Na3TeF (Pm-3m, #221) / PET-OMAD-S+D3(BJ) (machine-learned potential) / cell volume 95.58 Å³ / number of atoms in the cell 5 / volume per atom 19.12 Å³
Ba2Te7O16 (P1, #1) / DFT-r2SCAN / cell volume 459.0 Å³ / number of atoms in the cell 25
Mg2BC (P6_3/mmc, #194) / DFT-r2SCAN / cell volume (8 atoms) 92.80 Å³
SnSi2Ge3 (I-4m2, #119) / DFT-PBEsol / cell volume 282.9 Å³ / number of formula units Z 2